r²SCAN+U run on Co2LaO8Sr3 (Cm) finished: volumetric mass density = 5.92 g/cm³
DFT-r2SCAN run on Fe4Ni3PtSi16 (I4/mmm) finished: volumetric mass density = 5.52 g/cm³, E_hull (compound itself excluded from the hull) = 42 meV per atom, E_coh per atom = 5.00 eV per atom, DOS(EF) = 0.33 per eV per atom
r²SCAN+rVV10 run on InSbO3 (Pnma) finished: volumetric mass density = 6.73 g/cm³, E_hull (compound itself excluded from the hull) = 32 meV per atom, E_coh per atom = 4.45 eV per atom
DFT-r2SCAN run on BBiO3 (Cc) finished: volumetric mass density = 6.92 g/cm³, E_hull (compound itself excluded from the hull) = 4 meV per atom, E_coh per atom = 5.38 eV per atom
DFT-r2SCAN run on Ba2Y2O5 (C2/m) finished: volumetric mass density = 5.65 g/cm³, E_hull (compound itself excluded from the hull) = 57 meV per atom, E_coh per atom = 6.28 eV per atom
DFT-r2SCAN run on Ag6Al5 (Cm) finished: volumetric mass density = 7.17 g/cm³, E_hull (compound itself excluded from the hull) = 37 meV per atom, E_coh per atom = 3.21 eV per atom, DOS(EF) = 0.32 per eV per atom
DFT-r2SCAN run on ScGa3N4 (Cm) finished: volumetric mass density = 5.31 g/cm³, E_hull (compound itself excluded from the hull) = 135 meV per atom, E_coh per atom = 4.86 eV per atom
DFT-r2SCAN run on BCuTe2 (I-42d) finished: volumetric mass density = 6.32 g/cm³, E_hull (compound itself excluded from the hull) = 146 meV per atom, E_coh per atom = 3.56 eV per atom